At the r2SCAN meta-GGA level, CaYPd4Ga2 (space group P-6m2) shows a phonon resistivity ρph perpendicular to c at T = 300 K of 12.80 uOhm cm, a c-axis electron-phonon resistivity at 300 K of 26.45 uOhm cm, a λep of 0.369 and an electronic mean free path ℓ at 300 K of 8.364 nm.
At the r2SCAN meta-GGA level, Al₈Hf₂Ni (space group P4/mmm) shows an average QTAIM charge of Hf of 0.77 e, an average QTAIM charge of Ni of -3.65 e and an average QTAIM charge of Al of 0.26 e.
At the r2SCAN+D4 level, rock salt NTi (space group Fm-3m) shows a magnetization M of 0.0 Bohr magnetons per atom.
According to r2SCAN meta-GGA, AuNb₂Ta (space group Cmmm) has a real permittivity ε′ at 633 nm of -9.8 and an imaginary part of the dielectric function at 633 nm of 22.